DFT results

1. In2AlGaSe6 (space group P1, triclinic), at 8 GPa: PET-OMAD-S+D3(BJ) (machine-learned potential) volume 21 Å³ per atom
2. AgAl7 (space group Pmmm, orthorhombic): PET-OMAD-S (machine-learned potential) volume 16 Å³ per atom
3. CsP2IO8 (space group C2/m, monoclinic): r²SCAN volume 17 Å³ per atom
4. SrMgSi2P4 (space group I-4, tetragonal): r²SCAN volume 22 Å³ per atom